InGa5Sn4 [P4/mmm] | DFT (r2SCAN) | density of states at the Fermi energy including spin-orbit interaction 0.46 per eV per atom
monoclinic SrNiBi2 [C2/m] | r2SCAN+rVV10 | density of states at the Fermi energy including spin-orbit interaction 0.72 per eV per atom
tetragonal Hf4IrAu [P4/mmm] | DFT (r2SCAN) | density of states at the Fermi energy including spin-orbit interaction 0.47 per eV per atom
monoclinic Sn6SbAs2Te3 [C2/m] | r2SCAN+rVV10 | density of states at the Fermi energy including spin-orbit interaction 0.53 per eV per atom
BaAu4In4 [P42/nmc] | DFT (r2SCAN) | density of states at the Fermi energy including spin-orbit interaction 0.43 per eV per atom
triclinic CePt5Sb [P-1] | DFT (r2SCAN) | density of states at the Fermi energy including spin-orbit interaction 0.65 per eV per atom
tetragonal La2MgIr4P3 [P-4m2] | DFT (r2SCAN) | density of states at the Fermi energy including spin-orbit interaction 0.32 per eV per atom | cohesion energy calculated with SO coupling 5.50 eV atom⁻¹
hexagonal ZrPtIn [P-62m] | DFT (r2SCAN) | density of states at the Fermi energy including spin-orbit interaction 0.25 per eV per atom
tetragonal Ca2RhIr3Si4 [P-4m2] | DFT (r2SCAN) | density of states at the Fermi energy including spin-orbit interaction 0.39 per eV per atom | cohesion energy calculated with SO coupling 5.69 eV atom⁻¹
tetragonal Sr2Pt4CuAs3 [P-4m2] | DFT (r2SCAN) | density of states at the Fermi energy including spin-orbit interaction 0.42 per eV per atom
rhombohedral PaVCo2H6 [R-3m] | DFT (r2SCAN) | density of states at the Fermi energy including spin-orbit interaction 0.23 per eV per atom
orthorhombic Ta5Ru6Pt [Immm] | DFT (r2SCAN) | density of states at the Fermi energy including spin-orbit interaction 0.46 per eV per atom | cohesion energy calculated with SO coupling 7.05 eV atom⁻¹
trigonal LaZrPd2Sb2 [P-3m1] | DFT (r2SCAN) | density of states at the Fermi energy including spin-orbit interaction 0.22 per eV per atom
tetragonal Mg3Au12In [P4/mmm] | DFT (r2SCAN) | density of states at the Fermi energy including spin-orbit interaction 0.31 per eV per atom
La2NiBi4 [P-4m2] | r2SCAN+rVV10 | density of states at the Fermi energy including spin-orbit interaction 0.51 per eV per atom
Bi4Te3 [R-3m] | r2SCAN+rVV10 | density of states at the Fermi energy including spin-orbit interaction 0.07 per eV per atom
hexagonal GdHg3 [P63/mmc] | DFT (r2SCAN) | density of states at the Fermi energy including spin-orbit interaction 0.51 per eV per atom
cubic YMgAuGa [F-43m] | DFT (r2SCAN) | density of states at the Fermi energy including spin-orbit interaction 0.30 per eV per atom
tetragonal Hf2RuIn [P4/mmm] | DFT (r2SCAN) | density of states at the Fermi energy including spin-orbit interaction 0.68 per eV per atom
monoclinic NaPu2Cl8 [C2/m] | r2SCAN+rVV10 | density of states at the Fermi energy including spin-orbit interaction 1.01 per eV per atom
monoclinic Cu2HgSnSeS3 [Cm] | DFT (r2SCAN) | density of states at the Fermi energy including spin-orbit interaction 0.004 per eV per atom
orthorhombic La2AcSb3 [Immm] | r2SCAN+rVV10 | density of states at the Fermi energy including spin-orbit interaction 0.08 per eV per atom
tetragonal Hf3Cu4 [I4/mmm] | DFT (r2SCAN) | density of states at the Fermi energy including spin-orbit interaction 0.37 per eV per atom | cohesion energy calculated with SO coupling 4.96 eV atom⁻¹
trigonal Y7Co6Sn23 [P-3m1] | DFT (r2SCAN) | density of states at the Fermi energy including spin-orbit interaction 0.26 per eV per atom
cubic TaRu3 [Pm-3m] | DFT (r2SCAN) | density of states at the Fermi energy including spin-orbit interaction 1.03 per eV per atom | cohesion energy calculated with SO coupling 6.66 eV atom⁻¹
cubic Eu3Ir4Ge4 [I-43m] | DFT (r2SCAN) | density of states at the Fermi energy including spin-orbit interaction 1.02 per eV per atom
tetragonal La2Pt3AuAs4 [P-4m2] | DFT (r2SCAN) | density of states at the Fermi energy including spin-orbit interaction 0.30 per eV per atom
orthorhombic MgPd5Au6 [Immm] | DFT (r2SCAN) | density of states at the Fermi energy including spin-orbit interaction 0.31 per eV per atom
monoclinic CaLa2In3Te6 [C2/m] | r2SCAN+rVV10 | density of states at the Fermi energy including spin-orbit interaction 0.39 per eV per atom
trigonal Ba14Ir3Au6 [P3m1] | DFT (r2SCAN) | density of states at the Fermi energy including spin-orbit interaction 0.61 per eV per atom
rhombohedral Y3HfFe8 [R3m] | DFT (r2SCAN) | density of states at the Fermi energy including spin-orbit interaction 0.58 per eV per atom | cohesion energy calculated with SO coupling 4.61 eV atom⁻¹
monoclinic BaLa5Te6 [C2/m] | r2SCAN+rVV10 | density of states at the Fermi energy including spin-orbit interaction 0.60 per eV per atom